Simulation summary

r²SCAN+rVV10 predicts that CuZnS4 [P21/c, no. 14] has a cell volume V (Z = 2) of 199.2 Å³ and a volume per atom of 16.60 Å³. r2SCAN predicts that Ba2Zn3Al4Ge [P-4m2] has a unit-cell volume of 223.9 Å³ and a number of atoms in the cell of 10. EAM (force field) predicts that Fe3Pd4Ni [I4/mmm, no. 139] has a unit cell volume of 212.9 Å³, a number of formula units Z of 2 and a volume per atom of 13.31 Å³. r2SCAN gives copper [Fm-3m, no. 225] a volume of the unit cell of 45.87 Å³ and a number of atoms in the cell of 4. r2SCAN predicts that Mg2ThS4 [Cmmm, no. 65] has a volume of the unit cell (14 atoms) of 320.5 Å³. PBE gives TiNbO4 [P-421m] a cell volume of 136.8 Å³ and a number of formula units Z of 2. r²SCAN+rVV10 predicts that ZnTaF6 [P312, no. 149] has a volume of the conventional unit cell (8 atoms) of 99.67 Å³. r²SCAN+rVV10 predicts that Ag3(AsF6)I2 [C2/m, no. 12] has a unit cell volume (Z = 2) of 460.8 Å³. r²SCAN+rVV10 gives BaGeS3 [P21/c, no. 14] a conventional cell volume (Z = 4) of 497.6 Å³. MACE-MPA-0 (machine-learned potential) gives ordered AlP0.5As0.5 [P3m1, no. 156] a cell volume of 88.24 Å³ and a number of atoms in the cell of 4. LDA gives Mo2RuNi [Cmmm, no. 65] a unit cell volume of 107.0 Å³ and a number of atoms in the cell of 8. r2SCAN predicts that K2CdF4 [I4/mmm, no. 139] has a volume of the unit cell (Z = 2) of 253.8 Å³. LDA predicts that Ga3P3H2 [R3m, no. 160] has a unit-cell volume (hexagonal axes) of 397.7 Å³, a number of atoms in the cell of 24 and a volume per atom of 16.57 Å³. r²SCAN+U predicts that Sr3Fe3TaSi2O14 [P321, no. 150] has a cell volume (23 atoms) of 308.9 Å³. PBEsol predicts that In2Ga2AlAs4P [Cm, no. 8] has a cell volume V of 483.7 Å³ and a number of formula units Z of 2. optB88-vdW predicts that HfTa3O8 [C2/m] has a unit cell volume of 291.5 Å³ and a number of formula units Z of 2. PBE+D3(BJ) gives MgZnTe2 [P3m1, no. 156] a cell volume V of 243.4 Å³ and a number of formula units Z of 2. PBE gives Pb3O2(TeO3) [Cmc21, no. 36] a volume of the unit cell of 834.5 Å³ and a number of atoms in the cell of 36. LDA gives Ga2SeTe2 [R-3m, no. 166] a volume of the unit cell (hexagonal axes) of 350.7 Å³ and a number of formula units Z of 3. r2SCAN predicts that Li2CaC [Fm-3m, no. 225] has a cell volume V of 191.4 Å³, a number of formula units Z of 4 and a volume per atom of 11.96 Å³. LDA+U predicts that AgNaVF6 [F-43m, no. 216] has a unit cell volume of 559.3 Å³, a number of atoms in the cell of 36 and a volume per atom of 15.54 Å³. r2SCAN predicts that Co2NiPd2Al5 [P-1] has a cell volume V of 252.0 Å³, a number of atoms in the cell of 20 and a volume per atom of 12.60 Å³. r²SCAN+rVV10 predicts that PoBiBr [P3m1, no. 156] has a volume of the unit cell (3 atoms) of 107.3 Å³. r²SCAN+rVV10 predicts that Sc5O6 [C2/m, no. 12] has a unit cell volume (22 atoms) of 252.3 Å³. r²SCAN+U+rVV10 predicts that ordered TiI1.5Cl0.5 [Pmn21, no. 31] has a unit-cell volume (12 atoms) of 390.0 Å³. HSE06 predicts that ordered HgGeAs0.5P1.5 [C2, no. 5] has a unit cell volume of 369.0 Å³, a number of atoms in the cell of 16 and a volume per atom of 23.06 Å³. PBEsol gives SrCd6Zn4 [P-6m2, no. 187] a conventional cell volume (Z = 1) of 223.1 Å³. r2SCAN predicts that Zr3RhZn2 [P4/mmm, no. 123] has a unit-cell volume of 108.5 Å³ and a number of atoms in the cell of 6. r2SCAN predicts that MgCd2S3 [I-4m2, no. 119] has a volume of the unit cell (Z = 2) of 293.4 Å³ and a volume per atom of 24.45 Å³. rev-vdW-DF2 gives CuO [P4/nmm] a cell volume V (4 atoms) of 47.25 Å³. r2SCAN gives Co4Ni8Zn3Ga [Pm-3m, no. 221] a unit cell volume (Z = 1) of 181.8 Å³ and a volume per atom of 11.36 Å³. PBEsol predicts that PbZn3TeSSe2 [Cm, no. 8] has a cell volume V (Z = 2) of 400.9 Å³.